{"compound": "tetragonal Ni2CuAuSn8", "space_group": "I4/mmm", "method": "HSE06", "cell volume V (Z = 2) [Å³]": 525.8}
{"compound": "monoclinic C4H6S6", "space_group": "C2", "method": "r²SCAN+D4", "unit cell volume (Z = 2) [Å³]": 520.0}
{"compound": "orthorhombic ZrSnO4", "space_group": "Pmn2_1", "method": "SevenNet-0 (machine-learned potential)", "volume of the unit cell [Å³]": 155.8, "number of formula units Z": 2, "volume per atom [Å³]": 12.98}
{"compound": "Nb5Ga3", "space_group": "I4/mcm", "method": "r²SCANh", "unit cell volume (Z = 4) [Å³]": 536.0, "volume per atom [Å³]": 16.75}
{"compound": "rhombohedral ZnGeAs2", "space_group": "R3m", "method": "HSE06", "conventional cell volume (hexagonal axes) [Å³]": 276.3, "number of atoms in the cell": 12}
{"compound": "rhombohedral Ti7Al6", "space_group": "R-3m", "method": "r2SCAN", "cell volume (hexagonal axes, 39 atoms) [Å³]": 641.2}
{"compound": "c-In2O3", "method": "PBE", "volume of the conventional unit cell [Å³]": 1088, "number of formula units Z": 16, "volume per atom [Å³]": 13.60}
{"compound": "cubic ordered Ba0.5Ca0.5Zr0.5Hf0.5O3", "space_group": "F-43m", "method": "PBEsol", "unit cell volume (40 atoms) [Å³]": 561.4}
{"compound": "tetragonal HfZr2SiO8", "space_group": "I-42m", "method": "PBEsol", "unit cell volume [Å³]": 253.5, "number of atoms in the cell": 24}
{"compound": "hexagonal YRhPb", "space_group": "P-62m", "method": "PBE", "unit cell volume (Z = 3) [Å³]": 199.9}
{"compound": "orthorhombic AgSbSe2", "space_group": "Pnma", "method": "r2SCAN", "volume of the conventional unit cell (16 atoms) [Å³]": 436.4}
{"compound": "tetragonal Cs2Cd2AsBr3", "space_group": "P-4m2", "method": "r²SCAN+rVV10", "unit cell volume (Z = 1) [Å³]": 279.6, "volume per atom [Å³]": 34.95}